DFT results

- CaCu₄Si₂ (space group Cmmm): r2SCAN energy above hull 32 meV/atom, cohesive energy 4.13 eV/atom, states at Fermi level 0.32 per eV per atom, unenhanced Sommerfeld coefficient 5.32 mJ/(mol K²), density 5.63 g/cm³
- Cu₆GaSn (space group P6̄m2): r2SCAN energy above hull 39 meV/atom, cohesive energy 3.70 eV/atom, states at Fermi level 0.30 per eV per atom, unenhanced Sommerfeld coefficient 5.60 mJ/(mol K²), density 9.01 g/cm³, formation energy with spin-orbit coupling -0.016 eV/atom
- tungsten monophosphide (WP) (space group P6̄m2): r2SCAN energy above hull 0.0 meV/atom, cohesive energy 6.10 eV/atom, states at Fermi level 0.36 per eV per atom, unenhanced Sommerfeld coefficient 1.68 mJ/(mol K²), density 12.34 g/cm³, formation energy with spin-orbit coupling -0.390 eV/atom [lab value: WP (MnP type, Pnma): density 12.06 g/cm³ (direct density measurement)]
- PtAg2Au9 (space group P4/mmm): r2SCAN energy above hull 9 meV/atom, cohesive energy 3.55 eV/atom, states at Fermi level 0.24 per eV per atom, unenhanced Sommerfeld coefficient 6.7 mJ/(mol K²), density 17.5 g/cm³, formation energy with spin-orbit coupling -0.030 eV/atom
- Yb₂GeSe₄ (space group P2₁/m): r2SCAN+rVV10 energy above hull 135 meV/atom, cohesive energy 4.10 eV/atom, states at Fermi level 0.76 per eV per atom, unenhanced Sommerfeld coefficient 12.53 mJ/(mol K²), density 7.03 g/cm³, formation energy with spin-orbit coupling -1.326 eV/atom
- Y2Zn7Ga (space group P-4m2): r2SCAN energy above hull 30 meV/atom, cohesive energy 2.54 eV/atom, states at Fermi level 0.45 per eV per atom, unenhanced Sommerfeld coefficient 10.7 mJ/(mol K²), density 6.61 g/cm³
- KV₂Br₆ (space group C2/m): r2SCAN+U+rVV10 energy above hull 25 meV/atom, states at Fermi level 0.41 per eV per atom, unenhanced Sommerfeld coefficient 8.73 mJ/(mol K²), density 3.76 g/cm³
- Y₄SnC₂Bi (space group P6̄m2): r2SCAN energy above hull 95 meV/atom, cohesive energy 5.36 eV/atom, states at Fermi level 0.38 per eV per atom, unenhanced Sommerfeld coefficient 7.12 mJ/(mol K²), density 6.48 g/cm³, formation energy with spin-orbit coupling -0.697 eV/atom